Simulation summary

Compound & Symmetry & Theory & Remark & Result \\
\hline
Ni$_{6}$Pt$_{4}$YLa & #71 & GGA-PBEsol & another spin order may be lower & net magnetic moment 1.72 μB per formula unit \\
Ti$_{4}$Hf$_{2}$LiC$_{3}$S$_{6}$ & #12 & r²SCAN & - & magnetic moment 0.00 μB per formula unit \\
Al$_{2}$La$_{3}$I$_{4}$ & #11 & r²SCAN & - & magnetic moment 1.43 μB per formula unit \\
TaUN$_{2}$ & #62 & r²SCAN & - & total spin moment 0.00 μB/formula unit \\